Calculated properties

Ca2Ag3InSn4 [P-4m2]
functional: r²SCAN
11 component of the elastic stiffness tensor in Voigt notation: 82.3 GPa
12 component of the elastic stiffness tensor in Voigt notation: 46.9 GPa
13 component of the elastic stiffness tensor in Voigt notation: 37.9 GPa
33 component of the elastic stiffness tensor in Voigt notation: 122 GPa
44 component of the elastic stiffness tensor in Voigt notation: 20.3 GPa
66 component of the elastic stiffness tensor in Voigt notation: 20.2 GPa

Cs3LuSb2O6 [P-3m1]
functional: r²SCAN
principal component of the electric field gradient at the lutetium site: 4.15 ×10²¹ V/m²
EFG asymmetry parameter η at the Lu site: 0.00
Lu quadrupolar coupling constant CQ (absolute value): 351 MHz
maximum lutetium nuclear quadrupole resonance (NQR) frequency: 75.1 MHz
principal component of the electric field gradient at the antimony site: -28.8 ×10²¹ V/m²
EFG asymmetry parameter η at the Sb site: 0.00

Ba2AuSi3 [Fmmm]
functional: r²SCAN
small-sphere absorption in water over the 400–700 nm range: 12 μm²/μm³
small-sphere absorption in water over the 700–1350 nm range: 5.6 μm²/μm³

GaTe [R-3m]
functional: r2SCAN+SOC
remark: The undoped crystal's own electrons and holes change the coefficient by 10 μV/K or more up to 10¹⁸ per cm³ at 600 K and up to 10¹⁹ at 900 K, and the second set's often at heavier doping and lower temperature too. Those values, of which some even have their sign reversed, hang on the gap, and on giving electrons and holes the same relaxation time. r2SCAN usually makes a gap too narrow. HSE06 gives these bands a gap of 0.69 eV
intrinsic Seebeck coefficient at room temperature: -23 uV/K
intrinsic Seebeck coefficient at 600 K: -54 uV/K
intrinsic Seebeck coefficient at 900 K: -63 uV/K

Fm-3m Ir(100) on P4/mmm MnGa(001)
functional: r2SCAN+rVV10
work of separation (WoS): 6.42 J/m²
minimum atom–atom distance between film and substrate: 2.67 Å

MgPtIn [P-62m]
functional: r²SCAN
average Bader volume of Mg: 5.8 Å3
average Bader volume of Pt: 29.9 Å3
average Bader volume of In: 20.5 Å3

GaNbO4 [P2/c], at 600 K
functional: r²SCAN
intragrain lattice thermal conductivity along a for a grain size of 100 nm: 3.6 W/m-K
phonon thermal conductivity in the b direction inside one 100 nm grain: 2.5 W/m-K
lattice contribution to the thermal conductivity along c within one grain of size 100 nm: 4.2 W/m-K

YCo2Zn10 [Fmmm]
functional: r2SCAN+SOC
spin magnetization: 0.19 T

Ti4Mo3Ga [Pmmm]
functional: r²SCAN
electron occupation of the 4p subshell per gallium atom: 2.6
barycentre of the filled part of the Ga 4p band referenced to the Fermi energy: -2.52 eV

ScS [P63/mmc]
functional: PET-MAD-S 1.6 (machine-learned potential)
lowest zone-centre optic mode frequency (negative when imaginary): 204.4 cm⁻¹

Sr2Mg5In5 [Pmmm]
functional: r²SCAN
small-sphere absorption in water over the 400–700 nm range: 15 μm²/μm³
small-sphere absorption in water over the 700–1350 nm range: 4.1 μm²/μm³

monoclinic CuF2
functional: r²SCAN
44 component of the elastic stiffness tensor in Voigt notation: 77.1 GPa
55 component of the elastic stiffness tensor in Voigt notation: 32.2 GPa
66 component of the elastic stiffness tensor in Voigt notation: 32.3 GPa
15 component of the elastic stiffness tensor in Voigt notation: -14.2 GPa
25 component of the elastic stiffness tensor in Voigt notation: -4.0 GPa
35 component of the elastic stiffness tensor in Voigt notation: -27.0 GPa

Ni2AuSn [Fm-3m]
functional: AM05
lowest zone-centre optic mode frequency (negative when imaginary): 136.8 cm⁻¹

2H-CrS2
functional: r2SCAN+rVV10
ΔE_hull: 177 meV per atom
cohesive energy of the solid: 4.01 eV per atom
crystal density: 3.79 g cm⁻³

monazite-type SrCrO4
functional: r²SCAN
bulk modulus B0: 61 GPa

Ba2PtO3 [Immm]
functional: HSE06+SOC
S (undoped, τ ∝ 1/DOS, 900 K): -822 uV/K

Tl2AgIrCl6 [Fm-3m]
functional: r2SCAN+rVV10
atomic volume: 24.5 Å^3/atom

LuPu2O4 [Fd-3m]
functional: r2SCAN+U
total magnetic moment per atom: 1.57 μB per atom

Ge3SbTe6 [P2_1/m]
functional: r2SCAN+rVV10
closest Ge–Te contact distance: 2.68 Å
closest Sb–Te contact distance: 2.85 Å
distance between nearest tellurium atoms: 2.88 Å

La2Sc2O [P4/mmm]
functional: r²SCAN
real part of the dielectric function at 633 nm: -6.1
ε″(633 nm): 16

MnTi(PO4)2 [P21/m]
functional: r2SCAN+U
specific heat at constant volume at 298 K: 0.666 J g⁻¹ K⁻¹

SrCa2Cu6 [P6/mmm]
functional: r²SCAN
average Bader volume of Sr: 18.6 Å3
average Bader volume of Ca: 14.6 Å3
average Bader volume of Cu: 22.3 Å3

TaRu5 [P4/mmm], at the lattice parameters of TaCu5
functional: LDA
calculated Eg: 0.00 eV

VAgAu6 [P4/mmm]
functional: r²SCAN
calculated Eg (with SOC): 0.00 eV

Sr2GeO4 [P2_1/c], pair of Ge_Sr and Sr_Ge antisite defects, charge: 0
functional: r²SCAN
close anti-site pair energy: 6.25 eV

4H-SiC, N–S complex (N_{i}–S_{C})
functional: HSE06
remark: N_i can rearrange into a lower defect
association energy (energy cost of separating the pair) for p-type limit, EF = Ev: -1.97 eV
association energy (energy cost of separating the pair) for EF = Ev + Eg/2: 0.68 eV
association energy (energy cost of separating the pair) for n-type limit, EF = Ec: 0.80 eV
association energy (energy cost of separating the pair) for neutral defects: 1.56 eV

Sr2PaSe4 [Pbam]
functional: r2SCAN+rVV10
electron occupation of the 6d subshell per protactinium atom: 2.4
electron occupation of the 5f subshell per protactinium atom: 1.8
centroid of the occupied Pa 5f PDOS (E_VBM = 0): -1.00 eV
electron occupation of the 4p subshell per selenium atom: 4.9
centroid of the occupied Se 4p PDOS (E_VBM = 0): -3.03 eV

GdS2 [P2_1/c]
functional: r²SCAN
highest spin moment in any atom-centred sphere: 6.98 Bohr magnetons
stabilization energy of the best altermagnetic state over the best competing magnetic state: -1.0 meV per magnetic atom

δ′-SrSiO3 [P21/c], electrons
functional: r2SCAN+SOC
maximum PF/τ at room temperature: 2.7 ×10¹⁰ W/(m K² s)
maximum PF/τ at 600 K: 7.8 ×10¹⁰ W/(m K² s)
maximum PF/τ at 900 K: 14 ×10¹⁰ W/(m K² s)

KAlSiO4 [I-4]
functional: r2SCAN+D4
lowest zone-centre optic mode frequency (negative when imaginary): 79.91 cm⁻¹
average high-frequency dielectric constant: 2.268
directionally averaged long-wavelength refractive index: 1.506
optical anisotropy Δn (ne − no): -0.004
experiment: KAlSiO4 (kalsilite, P63): refractive index = 1.542 (at 589 nm), size of the birefringence = 0.005 (at 589 nm)

Na4Mg(SCN)6 [P-31c]
functional: r²SCAN
principal component of the electric field gradient at the nitrogen site: -3.76 ×10²¹ V/m²
EFG asymmetry parameter η at the N site: 0.18
N quadrupolar coupling constant CQ (absolute value): 1.86 MHz
maximum nitrogen nuclear quadrupole resonance (NQR) frequency: 1.48 MHz
principal component of the electric field gradient at the sulfur site: 21.4 ×10²¹ V/m²
EFG asymmetry parameter η at the S site: 0.10

BaZnSnSe4 [Cc]
functional: r²SCAN
total magnetic moment per atom: 0.00 μB per atom